With PET-OMat-S (machine-learned potential), we obtain for Sn2SeTe [P4/nmm] a volume of the unit cell of 243.1 Å³ and a number of formula units Z of 2.

Calculations on Ni3As2 [P-4m2] with r2SCAN yield a volume of the unit cell of 68.35 Å³ and a number of atoms in the cell of 5.

Calculations on Hf3ZrSe8 [P-42m, tetragonal] with AM05 yield a volume of the unit cell of 276.0 Å³ and a number of formula units Z of 1.

With HSE06, we obtain for CsS [P-6m2, hexagonal] a volume of the unit cell (4 atoms) of 161.6 Å³ and a volume per atom of 40.39 Å³.

With r2SCAN, we obtain for Y2RuO6 [C2/c, monoclinic] a volume of the unit cell (72 atoms) of 908.6 Å³ and a volume per atom of 12.62 Å³.

With r2SCAN, we obtain for Cr3CoRh4 [I4/mmm, tetragonal] a volume of the unit cell (Z = 2) of 212.2 Å³.

With r2SCAN+rVV10, we obtain for Rb2(OH)2·H2O [Amm2] a volume of the unit cell of 219.8 Å³ and a number of atoms in the cell of 18.

With PET-OMat-S+D3(BJ) (machine-learned potential), we obtain for SO2Cl2 [Fdd2, orthorhombic] a volume of the unit cell of 873.8 Å³ and a number of atoms in the cell of 40.

Calculations on MnCoFe3Ni3 [P-4m2, tetragonal] with MEAM (force field) yield a volume of the unit cell of 92.47 Å³ and a number of formula units Z of 1.

With r2SCAN, we obtain for C15 MgZn2 [Fd-3m] a volume of the unit cell of 384.5 Å³ and a number of formula units Z of 8.

With PBEsol, we obtain for GaAlBN3 [P3m1, trigonal] a volume of the unit cell of 55.55 Å³, a number of formula units Z of 1 and a volume per atom of 9.258 Å³.

With r2SCAN+U, we obtain for K2VCl4F2 [C2/m, monoclinic] a volume of the unit cell (Z = 2) of 400.3 Å³.